Crystal, Space group, Case, Method, Remark, Result
B3CaHO6, #33, -, r2SCAN, signs depend on the cell's orientation, linear electrooptic coefficient r23 (electronic only) 0.48 pm/V; linear electrooptic coefficient r42 (electronic only) 0.49 pm/V; linear electrooptic coefficient r51 (electronic only) -0.23 pm/V; linear electrooptic coefficient r13 (electronic only) -0.22 pm/V; linear electrooptic coefficient r33 (electronic only) -0.40 pm/V
P2Ru2Zr, #139, -, r2SCAN, -, ⟨V_Bader⟩(Zr) 13.8 Å^3; ⟨V_Bader⟩(Ru) 15.4 Å^3; ⟨V_Bader⟩(P) 14.2 Å^3
STe2Y2, #72, at T = 600 K, r2SCAN+rVV10, -, median MFP of heat-carrying phonons 4.0 nm; median phonon group velocity (heat-carrying modes) 1.8 km s⁻¹; median phonon lifetime (heat-carrying modes) 2.1 ps
CrMnO8P2, #11, -, r2SCAN+U, -, "bandgap pressure coefficient αP 19.9 meV/GPa; theoretical V(dE_g/dV) -1.49 eV; theoretical logarithmic volume derivative of the minimum direct bandgap -0.17 eV; normalized volume derivative of the magnetic moment, (V/M)(dM/dV) 0.09; bulk modulus 75.0 GPa"
CaSn3Te4, Cmmm, -, r2SCAN+rVV10 shifted to the HSE06 gap, -, "n (E ∥ a, λ = 589 nm) 4.80; refractive index n along [010] at λ = 589 nm 4.17; refractive index along the c axis at 589 nm 4.86"
Cu3Co4ZrO12, Im-3, -, r2SCAN+U, -, Cu atomic magnetic moment μ(Cu) 0.20 μ_B; Co atomic magnetic moment μ(Co) 0.09 μ_B
Zr2MoRh, Fm-3m, -, mBEEF, -, heat of formation -0.51 eV per atom
Ni5O8, #166, -, r2SCAN+U, -, heat of formation -0.90 eV per atom
CdHg2O6S, #2, -, r2SCAN, -, electron effective mass at 5° from the a axis 0.36 m_e; electron effective mass me* at 21° to [01−1] 0.50 m_e; electron effective mass me* at 19° to [1−1−1] 0.76 m_e
CrB-type vanadium monoboride, -, "(001) slab, terminated by VB over VB", r2SCAN, -, γ_surf 4.08 J/m^2
AuBiMg3, #11, -, r2SCAN, -, avg. Im ε_inter for λ from 800 to 2500 nm 28
Ge3Si8C, P3m1, "Sn substituting for Si (site 5 of 8), 1 in 32", PET-OMAD-S (machine-learned potential), -, ΔE_sub 0.83 eV
CuF6LiNi, #102, -, r2SCAN+U, -, theoretical direct band gap 1.39 eV
C10MgSi10, #156, temperature: 300, Boltzmann equation in r2SCAN, -, "r2SCAN BTE lattice thermal conductivity at 300 K, averaged over x, y and z 114.40 W/m·K; lattice thermal conductivity along the least conductive direction at 300 K (BTE, r2SCAN) 51.15 W/m·K; ratio of κL in the most conductive direction to that in the least conductive at 300 K (Boltzmann transport, r²SCAN) 2.85; mean fractional phonon linewidth at T = 300 K from r²SCAN Boltzmann transport calculations 0.22 %; relative coherence contribution to the lattice thermal conductivity at 300 K (BTE, r2SCAN) 0.26 %"
Au3Bi2Lu3Sb2, #199, "temperature: 600, bands: hse06, carriers: holes, doping: 19", "AMSET without the carriers' screening of phonons (r2SCAN's bands fitted to HSE06's, with spin-orbit coupling)", -, "μh (AMSET, 600 K) 51 cm²/Vs; AMSET hole mobility along the second-best axis at 600 K 51 cm²/Vs; relative contribution of polar optical phonons to hole scattering in the pure crystal at 600 K 91 %; intrinsic hole–polar-phonon scattering rate at 600 K 36.2 per ps; hole drift mobility μ computed using AMSET at a carrier density of 10¹⁹ cm⁻³ and 600 K 44 cm²/Vs; σ (p = 10¹⁹ cm⁻³, 600 K, AMSET) 70 S/cm"
KMnSb, #129, -, UppASD on a fit to orders in HSE06, -, T_N used for spin dynamics 325 K; linewidth of the highest-frequency magnons at 300 K 2.5 THz
AlGa2Sb5Y2, #160, -, r2SCAN+D3(BJ), -, heat of formation -0.35 eV per atom
F8Fe5O2, #14, -, HSE06, -, theoretical direct band gap 2.78 eV
C7H6O4, #2, -, r2SCAN+rVV10, -, average C Bader charge 0.39 e; average H Bader charge 0.36 e; average O Bader charge -1.23 e
OPb4Se3, #221, (310) slab, r2SCAN+rVV10, -, γ_surf 0.19 J/m^2
Cs2TcP2, Ibam, -, r2SCAN+rVV10, -, ρλ figure of merit along the worst transport axis 372 ×10⁻¹⁶ Ω m²; degree of transport spin polarisation 13 %
half-Heusler BiNiY, #216, electron carriers, r2SCAN+SOC, "The undoped crystal's own electrons and holes change the coefficient by 10 μV/K or more up to 10¹⁸ per cm³ at 300 K, up to 10²⁰ at 600 K and up to 10²⁰ at 900 K, and the second set's often at heavier doping and lower temperature too. Those values, of which some even have their sign reversed, hang on the gap, and on giving electrons and holes the same relaxation time. HSE06 gives these bands a gap of 0.17 eV", thermoelectric power (TEP) at 600 K with doping of 1e+18 per cubic centimetre 1 μV/K; thermoelectric power (TEP) at 600 K with doping of 1e+19 per cubic centimetre -107 μV/K; thermoelectric power (TEP) at 600 K with doping of 1e+20 per cubic centimetre -277 μV/K; thermoelectric power (TEP) at 600 K with doping of 1e+21 per cubic centimetre -111 μV/K
CdSnO3 (cadmium metastannate), #11, "under uniaxial strain of -2.25% in the [010] direction, other dimensions fixed", r2SCAN, -, minimum optical phonon frequency ω_min at the Γ point (imaginary modes negative) 55.47 cm⁻¹; ⟨ε∞⟩ 3.954; directionally averaged long-wavelength refractive index 1.988
ordered Ti2Sn0.5Si0.5C, #187, -, r2SCAN, -, orbital-resolved DOS at EF for Ti 3d (eV⁻¹ per Ti atom) 0.67; orbital-resolved DOS at EF for Sn 5s (eV⁻¹ per Sn atom) 0.013; orbital-resolved DOS at EF for Sn 5p (eV⁻¹ per Sn atom) 0.15; orbital-resolved DOS at EF for Si 3p (eV⁻¹ per Si atom) 0.21; orbital-resolved DOS at EF for C 2p (eV⁻¹ per C atom) 0.041
Ag5Pd, #65, "biaxially strained by +2.4% in the (100) plane, cell otherwise fixed", r2SCAN, -, minimum optical phonon frequency ω_min at the Γ point (imaginary modes negative) 81.79 cm⁻¹
SiV, #198, -, r2SCAN, -, lightness in the CIE L*a*b* color space 76; a* 2; CIELAB b* 0.00; chroma in the CIE L*a*b* colour space 2
TaSe2 (tantalum diselenide), #186, -, r2SCAN+rVV10, -, dNN(Ta–Se) 2.59 Å
LiSe4Tl2U, #10, -, HSE06, -, theoretical direct band gap 1.51 eV
BaCu2Se4Zr, #23, -, r2SCAN+rVV10, -, effective mass of electrons 0.64 m_e
AgDyTe2, #113, -, r2SCAN+rVV10, -, compression modulus 48 GPa
Cu2HgAl2S5, Cc, -, PBEsol, -, mean atomic volume 19.4 Å³/atom
GeNa2O4Zn, #7, -, r2SCAN, -, ρ 3.89 g/cm³; E_compound − E_competing phases -20 meV atom⁻¹; cohesive energy 4.25 eV per atom